Calculated properties

KNiGa2(PO4)3·2H2O [C2/c] / r2SCAN+U / rms vibrational amplitude of K in the a direction at 298 K 0.214 angstrom / b-axis RMS displacement of K at 298 K 0.140 angstrom / square root of the c-axis mean-square displacement (MSD) of K at 298 K 0.251 angstrom / rms vibrational amplitude of Ni in the a direction at 298 K 0.078 angstrom / b-axis RMS displacement of Ni at 298 K 0.084 angstrom / square root of the c-axis mean-square displacement (MSD) of Ni at 298 K 0.091 angstrom
beta-germanium diselenide / r2SCAN+rVV10 / rms vibrational amplitude of Ge in the a direction at 298 K 0.133 angstrom / b-axis RMS displacement of Ge at 298 K 0.120 angstrom / square root of the c-axis mean-square displacement (MSD) of Ge at 298 K 0.169 angstrom / rms vibrational amplitude of Se in the a direction at 298 K 0.167 angstrom / b-axis RMS displacement of Se at 298 K 0.152 angstrom / square root of the c-axis mean-square displacement (MSD) of Se at 298 K 0.182 angstrom
TlCuZrSe3 [Cmcm] / r²SCAN / rms vibrational amplitude of Zr in the a direction at 298 K 0.091 angstrom / b-axis RMS displacement of Zr at 298 K 0.112 angstrom / square root of the c-axis mean-square displacement (MSD) of Zr at 298 K 0.117 angstrom / rms vibrational amplitude of Se in the a direction at 298 K 0.094 angstrom / b-axis RMS displacement of Se at 298 K 0.105 angstrom / square root of the c-axis mean-square displacement (MSD) of Se at 298 K 0.099 angstrom
Y2Mo2O7 [I41/a] / r2SCAN+U / square root of the c-axis mean-square displacement (MSD) of Y at 298 K 0.083 angstrom / Y RMS displacement ⊥ c at 298 K 0.082 angstrom / square root of the c-axis mean-square displacement (MSD) of Mo at 298 K 0.054 angstrom / Mo RMS displacement ⊥ c at 298 K 0.055 angstrom / square root of the c-axis mean-square displacement (MSD) of O at 298 K 0.079 angstrom / O RMS displacement ⊥ c at 298 K 0.079 angstrom
CH3KN2O [Pbca] / r2SCAN+rVV10 / rms vibrational amplitude of K in the a direction at 298 K 0.143 angstrom / b-axis RMS displacement of K at 298 K 0.162 angstrom / square root of the c-axis mean-square displacement (MSD) of K at 298 K 0.137 angstrom / rms vibrational amplitude of C in the a direction at 298 K 0.115 angstrom / b-axis RMS displacement of C at 298 K 0.126 angstrom / square root of the c-axis mean-square displacement (MSD) of C at 298 K 0.127 angstrom
YCo2Si2 [I4/mmm] / r²SCAN / square root of the c-axis mean-square displacement (MSD) of Y at 298 K 0.070 angstrom / Y RMS displacement ⊥ c at 298 K 0.062 angstrom / square root of the c-axis mean-square displacement (MSD) of Co at 298 K 0.064 angstrom / Co RMS displacement ⊥ c at 298 K 0.057 angstrom / square root of the c-axis mean-square displacement (MSD) of Si at 298 K 0.066 angstrom / Si RMS displacement ⊥ c at 298 K 0.062 angstrom
La2MgVO6 [P21/c] / r2SCAN+U / rms vibrational amplitude of V in the a direction at 298 K 0.059 angstrom / b-axis RMS displacement of V at 298 K 0.060 angstrom / square root of the c-axis mean-square displacement (MSD) of V at 298 K 0.060 angstrom / rms vibrational amplitude of O in the a direction at 298 K 0.081 angstrom / b-axis RMS displacement of O at 298 K 0.087 angstrom / square root of the c-axis mean-square displacement (MSD) of O at 298 K 0.080 angstrom
Ca3IrN3 [Cmcm] / r²SCAN / rms vibrational amplitude of N in the a direction at 298 K 0.082 angstrom / b-axis RMS displacement of N at 298 K 0.089 angstrom / square root of the c-axis mean-square displacement (MSD) of N at 298 K 0.082 angstrom
Ca2NiCoSi4O12 [C2] / r2SCAN+U / rms vibrational amplitude of Co in the a direction at 298 K 0.069 angstrom / b-axis RMS displacement of Co at 298 K 0.072 angstrom / square root of the c-axis mean-square displacement (MSD) of Co at 298 K 0.067 angstrom / rms vibrational amplitude of Si in the a direction at 298 K 0.060 angstrom / b-axis RMS displacement of Si at 298 K 0.065 angstrom / square root of the c-axis mean-square displacement (MSD) of Si at 298 K 0.060 angstrom
ThRh2 [P63/mmc] / r²SCAN / square root of the c-axis mean-square displacement (MSD) of Th at 298 K 0.082 angstrom / Th RMS displacement ⊥ c at 298 K 0.094 angstrom / square root of the c-axis mean-square displacement (MSD) of Rh at 298 K 0.088 angstrom / Rh RMS displacement ⊥ c at 298 K 0.110 angstrom
scrutinyite (lead dioxide) / r²SCAN / rms vibrational amplitude of Pb in the a direction at 298 K 0.072 angstrom / b-axis RMS displacement of Pb at 298 K 0.073 angstrom / square root of the c-axis mean-square displacement (MSD) of Pb at 298 K 0.069 angstrom / rms vibrational amplitude of O in the a direction at 298 K 0.099 angstrom / b-axis RMS displacement of O at 298 K 0.095 angstrom / square root of the c-axis mean-square displacement (MSD) of O at 298 K 0.090 angstrom
Ba3MgIr2O9 [P63/mmc] / r²SCAN / square root of the c-axis mean-square displacement (MSD) of O at 298 K 0.087 angstrom / O RMS displacement ⊥ c at 298 K 0.087 angstrom
La3ZnAlS7 [P63] / r²SCAN / square root of the c-axis mean-square displacement (MSD) of S at 298 K 0.103 angstrom / S RMS displacement ⊥ c at 298 K 0.093 angstrom
CuNi3O4 [Cmmm] / r2SCAN+U / rms vibrational amplitude of Cu in the a direction at 298 K 0.061 angstrom / b-axis RMS displacement of Cu at 298 K 0.078 angstrom / square root of the c-axis mean-square displacement (MSD) of Cu at 298 K 0.061 angstrom / rms vibrational amplitude of Ni in the a direction at 298 K 0.060 angstrom / b-axis RMS displacement of Ni at 298 K 0.069 angstrom / square root of the c-axis mean-square displacement (MSD) of Ni at 298 K 0.061 angstrom
SnSi2O6 [C2/c] / r²SCAN / rms vibrational amplitude of Sn in the a direction at 298 K 0.059 angstrom / b-axis RMS displacement of Sn at 298 K 0.061 angstrom / square root of the c-axis mean-square displacement (MSD) of Sn at 298 K 0.062 angstrom / rms vibrational amplitude of Si in the a direction at 298 K 0.063 angstrom / b-axis RMS displacement of Si at 298 K 0.070 angstrom / square root of the c-axis mean-square displacement (MSD) of Si at 298 K 0.061 angstrom
ordered Mg0.4Cd0.6Se [I-4m2] / r2SCAN+rVV10 / square root of the c-axis mean-square displacement (MSD) of Mg at 298 K 0.131 angstrom / Mg RMS displacement ⊥ c at 298 K 0.128 angstrom / square root of the c-axis mean-square displacement (MSD) of Cd at 298 K 0.143 angstrom / Cd RMS displacement ⊥ c at 298 K 0.140 angstrom / square root of the c-axis mean-square displacement (MSD) of Se at 298 K 0.123 angstrom / Se RMS displacement ⊥ c at 298 K 0.121 angstrom
Ag2AlBO4 [I-4] / r²SCAN / square root of the c-axis mean-square displacement (MSD) of Ag at 298 K 0.125 angstrom / Ag RMS displacement ⊥ c at 298 K 0.104 angstrom / square root of the c-axis mean-square displacement (MSD) of Al at 298 K 0.073 angstrom / Al RMS displacement ⊥ c at 298 K 0.070 angstrom / square root of the c-axis mean-square displacement (MSD) of B at 298 K 0.078 angstrom / B RMS displacement ⊥ c at 298 K 0.074 angstrom
Cs3NbSe4 [Pnma] / r2SCAN+rVV10 / rms vibrational amplitude of Cs in the a direction at 298 K 0.172 angstrom / b-axis RMS displacement of Cs at 298 K 0.207 angstrom / square root of the c-axis mean-square displacement (MSD) of Cs at 298 K 0.170 angstrom / rms vibrational amplitude of Nb in the a direction at 298 K 0.129 angstrom / b-axis RMS displacement of Nb at 298 K 0.157 angstrom / square root of the c-axis mean-square displacement (MSD) of Nb at 298 K 0.127 angstrom
MgIn2F8 [C2/m] / r²SCAN / rms vibrational amplitude of Mg in the a direction at 298 K 0.077 angstrom / b-axis RMS displacement of Mg at 298 K 0.088 angstrom / square root of the c-axis mean-square displacement (MSD) of Mg at 298 K 0.081 angstrom / rms vibrational amplitude of In in the a direction at 298 K 0.066 angstrom / b-axis RMS displacement of In at 298 K 0.069 angstrom / square root of the c-axis mean-square displacement (MSD) of In at 298 K 0.097 angstrom
mercury(II) hydroxide fluoride (Hg(OH)F) [P212121] / r²SCAN / rms vibrational amplitude of Hg in the a direction at 298 K 0.129 angstrom / b-axis RMS displacement of Hg at 298 K 0.142 angstrom / square root of the c-axis mean-square displacement (MSD) of Hg at 298 K 0.110 angstrom / rms vibrational amplitude of O in the a direction at 298 K 0.131 angstrom / b-axis RMS displacement of O at 298 K 0.149 angstrom / square root of the c-axis mean-square displacement (MSD) of O at 298 K 0.127 angstrom
PtSn4 [Ccce] / r²SCAN / rms vibrational amplitude of Pt in the a direction at 298 K 0.082 angstrom / b-axis RMS displacement of Pt at 298 K 0.094 angstrom / square root of the c-axis mean-square displacement (MSD) of Pt at 298 K 0.082 angstrom / rms vibrational amplitude of Sn in the a direction at 298 K 0.097 angstrom / b-axis RMS displacement of Sn at 298 K 0.100 angstrom / square root of the c-axis mean-square displacement (MSD) of Sn at 298 K 0.098 angstrom
Ba2Ge [Pnma] / r²SCAN / rms vibrational amplitude of Ba in the a direction at 298 K 0.148 angstrom / b-axis RMS displacement of Ba at 298 K 0.151 angstrom / square root of the c-axis mean-square displacement (MSD) of Ba at 298 K 0.142 angstrom / rms vibrational amplitude of Ge in the a direction at 298 K 0.142 angstrom / b-axis RMS displacement of Ge at 298 K 0.139 angstrom / square root of the c-axis mean-square displacement (MSD) of Ge at 298 K 0.136 angstrom
BaB4Se7 [Pmn21] / r²SCAN / rms vibrational amplitude of Se in the a direction at 298 K 0.080 angstrom / b-axis RMS displacement of Se at 298 K 0.085 angstrom / square root of the c-axis mean-square displacement (MSD) of Se at 298 K 0.081 angstrom
Cd4Se3S [Pmn21] / r2SCAN+rVV10 / rms vibrational amplitude of S in the a direction at 298 K 0.125 angstrom / b-axis RMS displacement of S at 298 K 0.129 angstrom / square root of the c-axis mean-square displacement (MSD) of S at 298 K 0.132 angstrom